Crystal & Space group & Functional & Result \\
\hline
InBiSe2 & No. 160 & r2SCAN+rVV10 and r2SCAN & Frohlich constant for electrons 0.557; E_b (electron polaron) 10 meV; conduction-band polaron mass 0.28 m_0; hole Fröhlich coupling constant 0.578; E_bind of the hole polaron 10 meV; polaronic hole mass 0.30 m_0 \\
LaSe2 & No. 14 & r2SCAN+rVV10 and r2SCAN & Frohlich constant for electrons 0.930; E_b (electron polaron) 18 meV; conduction-band polaron mass 0.48 m_0; effective longitudinal optical phonon frequency 19 meV \\